Simulation summary

| Formula | Space group | Method | Z_VBM | Z factor at the conduction band edge |
|---|---|---|---|---|
| CuAlSeS | Cc, #9 | GW (G0W0 from r²SCAN) | 0.72 | 0.80 |
| Cu3N | Pm-3m, #221 | GW (G0W0 from HSE06) | 0.74 | 0.80 |